Computed values

At the DFT-r2SCAN level, trigonal K₃AcSb₂O₆ (space group P3̄m1, no. 164) shows a mean K Bader volume of 20.7 Å3, a mean Ac Bader volume of 21.5 Å3, a mean Sb Bader volume of 27.5 Å3 and a mean O Bader volume of 18.5 Å3.
According to DFT-r2SCAN, cubic HfZr₃N (space group Pm3̄m, no. 221) has a mean Hf Bader volume of 26.8 Å3, a mean Zr Bader volume of 18.3 Å3 and a mean N Bader volume of 12.4 Å3.
According to DFT-r2SCAN, Rb3H2(BH4) (space group Cmc21) has a mean Rb Bader volume of 31.0 Å3, a mean B Bader volume of 3.9 Å3 and a mean H Bader volume of 15.7 Å3.
According to r²SCAN+rVV10, orthorhombic BaIn₂Te₂S₂ (space group Cccm, no. 66) has a mean Ba Bader volume of 28.4 Å3, a mean In Bader volume of 20.7 Å3, a mean Te Bader volume of 43.8 Å3 and a mean S Bader volume of 34.6 Å3.
At the r²SCAN+rVV10 level, rhombohedral LaAu₃Te₃ (space group R3̄, no. 148) shows a mean La Bader volume of 22.0 Å3, a mean Au Bader volume of 27.0 Å3 and a mean Te Bader volume of 32.6 Å3.
At the DFT-r2SCAN level, tetragonal TaNb₃Mn₄ (space group P4/mmm, no. 123) shows a mean Ta Bader volume of 14.6 Å3, a mean Nb Bader volume of 14.2 Å3 and a mean Mn Bader volume of 14.1 Å3.
At the DFT-r2SCAN level, rhombohedral La₃ScAl₈ (space group R3m, no. 160) shows a mean La Bader volume of 23.2 Å3, a mean Sc Bader volume of 14.1 Å3 and a mean Al Bader volume of 21.6 Å3.
According to DFT-r2SCAN, monoclinic La₂HfO₅ (space group C2/c, no. 15) has a mean La Bader volume of 19.1 Å3, a mean Hf Bader volume of 10.2 Å3 and a mean O Bader volume of 14.7 Å3.
At the r²SCAN+rVV10 level, CuSbAsTe (space group R-3m) shows a mean Cu Bader volume of 13.9 Å3, a mean Sb Bader volume of 29.0 Å3, a mean As Bader volume of 29.3 Å3 and a mean Te Bader volume of 31.4 Å3.
According to DFT-r2SCAN, AcPdPt2Ga2 (space group P-3m1) has a mean Ac Bader volume of 24.6 Å3, a mean Pd Bader volume of 16.7 Å3, a mean Pt Bader volume of 24.7 Å3 and a mean Ga Bader volume of 13.4 Å3.
At the r²SCAN+rVV10 level, RbCdScCl6 (space group P-31c) shows a mean Rb Bader volume of 28.9 Å3, a mean Cd Bader volume of 15.8 Å3, a mean Sc Bader volume of 9.6 Å3 and a mean Cl Bader volume of 33.3 Å3.
According to r²SCAN+rVV10, monoclinic Ge₂Se₃S (space group Cm, no. 8) has a mean Ge Bader volume of 14.7 Å3, a mean Se Bader volume of 35.9 Å3 and a mean S Bader volume of 32.8 Å3.
According to r²SCAN+rVV10, La4AsP3 (space group Cmmm) has a mean La Bader volume of 22.5 Å3, a mean As Bader volume of 34.8 Å3 and a mean P Bader volume of 33.3 Å3.
At the DFT-r2SCAN level, monoclinic La₂Ru₂GaSn (space group Cm, no. 8) shows a mean La Bader volume of 22.7 Å3, a mean Ru Bader volume of 22.1 Å3, a mean Ga Bader volume of 20.6 Å3 and a mean Sn Bader volume of 27.1 Å3.
According to r²SCAN+rVV10, triclinic SeF (space group P1, no. 1) has a mean Se Bader volume of 26.6 Å3 and a mean F Bader volume of 16.1 Å3.
According to DFT-r2SCAN, hexagonal MgPdPt (space group P6₃/mmc, no. 194) has a mean Mg Bader volume of 5.2 Å3, a mean Pd Bader volume of 19.5 Å3 and a mean Pt Bader volume of 21.4 Å3.